Simulation summary

Task: estimate the r2SCAN meta-GGA result for the (221) B20 RuGe surface (P213) (remark: may be polar).
Answer: surface energy σ 1.9 J/m²

Task: estimate the r2SCAN meta-GGA result for MgPdPt2O6 (Cmmm).
Answer: B/G 2.86, P-wave velocity VP 5.75 km/s, shear wave velocity 2.81 km/s, vm 3.16 km/s, Debye temperature TD 421 K and minimum lattice thermal conductivity 1.3 W m-1 K-1

Q: What does r2SCAN meta-GGA give for LaCuZnP2 (P3m1)?
A: The first-order pressure coefficient of the electronic gap is -27.4 meV/GPa, the calculated derivative of the band gap with respect to ln V is 2.48 eV and the bulk modulus under hydrostatic loading is 90.2 GPa.

Task: estimate the r2SCAN meta-GGA result for La2ZnPtO6 (R-3).
Answer: elastic constant C15 10.9 GPa

Q: What does r2SCAN+rVV10 give for Ta3Ir3Bi2 (P4/nmm)?
A: The calculated bandgap energy is 0.0 eV.

Task: estimate the r2SCAN meta-GGA result for La4Zr3O12 (P1) (remark: signs depend on the cell's orientation).
Answer: SHG coefficient d11 -1.52 pm/V, SHG coefficient d31 0.62 pm/V, SHG coefficient d33 -0.55 pm/V, SHG coefficient d12 -0.53 pm/V, SHG coefficient d22 0.42 pm/V and SHG coefficient d16 -0.39 pm/V

Task: estimate the r2SCAN+rVV10 result for La2Pt2Bi (P4/mbm).
Answer: E_form -1.2 eV per atom

Task: estimate the r2SCAN+rVV10 result for La6Sn2AsSe3 (C2/m).
Answer: R(450 nm) 33 %, R(550 nm) 32 %, R(633 nm) 31 % and R(650 nm) 32 %

Q: What does r2SCAN meta-GGA give for NaTiSe2 (R-3m)?
A: The zz component of the Na electric-field-gradient tensor in its principal axis system is -0.33 ×10²¹ V/m², the Na quadrupolar asymmetry parameter ηQ is 0.00, the abs(CQ) for Na is 0.830 MHz, the highest-frequency Na NQR line is 0.415 MHz, the zz component of the Ti electric-field-gradient tensor in its principal axis system is -0.68 ×10²¹ V/m² and the Ti quadrupolar asymmetry parameter ηQ is 0.00.

Task: estimate the r2SCAN meta-GGA result for La8Co3Au2 (C2/m).
Answer: La-5d N(EF) per eV per La atom 1.05, La-4f N(EF) per eV per La atom 0.094, Co-3d N(EF) per eV per Co atom 0.28 and Au-5d N(EF) per eV per Au atom 0.050

Q: What does r2SCAN+rVV10 give for Y5Al (C2/m)?
A: The density ρ is 4.35 g/cm³, the energy above the convex hull of competing phases is 51 meV per atom, the cohesive energy per atom is 4.36 eV per atom and the N(EF) is 0.96 per eV per atom.

Task: estimate the r2SCAN meta-GGA result for LaYNi2 (Pmc21) (remark: metallic, and in good metals electrons carry most of the heat).
Answer: B/G 3.76, P-wave velocity VP 3.74 km/s, shear wave velocity 1.66 km/s, vm 1.87 km/s, Debye temperature TD 201 K and minimum lattice thermal conductivity 0.51 W m-1 K-1